When Sr2TlSi2 (Cmmm, no. 65) is calculated with DFT-r2SCAN, the resistivity times mean free path along worst axis is 31.4 ×10⁻¹⁶ Ω m².
When Mg2CuGa (P21/m, no. 11) is calculated with DFT-r2SCAN, the resistivity times mean free path along worst axis is 16.5 ×10⁻¹⁶ Ω m².
We ran r2SCAN+rVV10 on Sn3Sb2As (I4/mmm, no. 139) and found that its resistivity times mean free path along worst axis is 11.8 ×10⁻¹⁶ Ω m².
We ran DFT-r2SCAN on Ca2MgIn9 (P4/mmm) and found that its resistivity times mean free path along worst axis is 13.3 ×10⁻¹⁶ Ω m².
When Ba3SrAu (Cm) is calculated with DFT-r2SCAN, the resistivity times mean free path along worst axis is 121 ×10⁻¹⁶ Ω m² and the spin polarisation of current is 6 %.
When YCo2B2 (C2/c, no. 15) is calculated with DFT-r2SCAN, the resistivity times mean free path along worst axis is 141 ×10⁻¹⁶ Ω m².
We ran DFT-r2SCAN on Sr2PdP3 (P21/c, no. 14) and found that its resistivity times mean free path along worst axis is 89.4 ×10⁻¹⁶ Ω m².
When VFe3Si2 (P-3m1, no. 164) is calculated with DFT-r2SCAN, the resistivity times mean free path along worst axis is 63.4 ×10⁻¹⁶ Ω m².